Calculated properties

Q: What does r²SCAN give for Sc4IrPd2 [R-3m]?
A: The unit-cell volume (hexagonal axes) is 408.0 Å³ and the number of formula units Z is 3.

Task: estimate the MACE-MPA-0 (machine-learned potential) result for Pt3AgSi6 [R-3m].
Answer: unit-cell volume (hexagonal axes, 30 atoms) 505.0 Å³

Task: estimate the PW91 result for wurtzite GaAs [P63mc].
Answer: volume of the unit cell 95.56 Å³ and number of atoms in the cell 4

Q: What does r²SCAN+rVV10 give for TlLu5Se8 [C2/m]?
A: The unit cell volume is 771.4 Å³, the number of formula units Z is 2 and the volume per atom is 27.55 Å³.

Task: estimate the r²SCAN result for VB3 [R-3m].
Answer: volume of the unit cell (hexagonal axes, 24 atoms) 201.4 Å³

Q: What does EAM (force field) give for fluorite-type PtAl2?
A: The unit cell volume (Z = 4) is 202.7 Å³.

Q: What does r²SCAN give for Mg2Ti3Pd19Au4 [C2/m]?
A: The cell volume V (56 atoms) is 856.2 Å³.

Q: What does r²SCAN give for ordered Ga2AlP0.5Sb1.5Bi [P1]?
A: The unit cell volume is 340.1 Å³, the number of atoms in the cell is 12 and the volume per atom is 28.34 Å³.